* tetragonal Ba1 Se3 [P-421m]: r²SCAN+rVV10 strongest Raman line above 50 cm⁻¹ 239 cm⁻¹, scattering efficiency of the strongest Raman line above 50 cm⁻¹ 8821.1 10⁻⁹ per cm and steradian, scattering efficiency of all the Raman lines above 50 cm⁻¹, longitudinal ones aside 19978.9 10⁻⁹ per cm and steradian, share of the strongest Raman line in the spectrum's area 44 %, highest vibration at Γ, without the longitudinal shift 253 cm⁻¹